- K2CoI5 [I4mm, #107]: r2SCAN+U+rVV10 hull distance 114 meV atom⁻¹, DOS at EF 0.11 per eV per atom, band value of the electronic specific heat coefficient 2.16 mJ/(mol K²), density 4.02 g/cc, heat of formation with spin-orbit effects included -0.838 eV atom⁻¹
- PbGeSi4 [Imm2, #44]: PET-OMAD-S (machine-learned potential) lowest zone-centre optic mode frequency (negative when imaginary) 54.94 cm⁻¹, coefficient of linear expansion at room temperature averaged over the three principal axes 3.797 ppm/°C, Grüneisen parameter at room temperature 0.495, constant-pressure heat capacity at room temperature 130.56 J/(mol K), third-law entropy at 298.15 K 172.32 J/(mol K)
- CePt3Al5 [Pnma, #62]: r²SCAN hull distance 0.0 meV atom⁻¹, atomization energy per atom 5.43 eV atom⁻¹, DOS at EF 0.45 per eV per atom, band value of the electronic specific heat coefficient 9.45 mJ/(mol K²), density 9.13 g/cc, heat of formation with spin-orbit effects included -1.093 eV atom⁻¹
- SrLaAu [Cmcm, #63]: r²SCAN hull distance 96 meV atom⁻¹, atomization energy per atom 3.57 eV atom⁻¹, DOS at EF 0.93 per eV per atom, band value of the electronic specific heat coefficient 6.60 mJ/(mol K²), density 7.34 g/cc, heat of formation with spin-orbit effects included -0.519 eV atom⁻¹
- Y12Fe2Ru3Pb [Immm], double counting: fixed, bands: r2scan, kelvin: 600: r2SCAN+DMFT at 600 K with a fixed double counting magnetic-ion contribution to the states at the poorer edge of the DMFT gap (0 if there is no gap or a wide band sets it) 0.00 %, electronic heat capacity coefficient by DMFT 65 mJ/(mol K²)
- NbVW2 [F-43m]: r²SCAN hull distance 30 meV atom⁻¹, atomization energy per atom 6.81 eV atom⁻¹, DOS at EF 0.82 per eV per atom, band value of the electronic specific heat coefficient 7.72 mJ/(mol K²), density 13.53 g/cc, heat of formation with spin-orbit effects included -0.038 eV atom⁻¹
- Ca4Au3 [R-3m, #166]: r²SCAN hull distance 58 meV atom⁻¹, atomization energy per atom 3.38 eV atom⁻¹, DOS at EF 0.82 per eV per atom, band value of the electronic specific heat coefficient 13.58 mJ/(mol K²), density 6.71 g/cc, heat of formation with spin-orbit effects included -0.738 eV atom⁻¹
- BaHg [Pm-3m, #221]: GGA-PBEsol coefficient of linear expansion at room temperature averaged over the three principal axes 21.32 ppm/°C, Grüneisen parameter at room temperature 1.525, constant-pressure heat capacity at room temperature 52.00 J/(mol K), third-law entropy at 298.15 K 119.00 J/(mol K)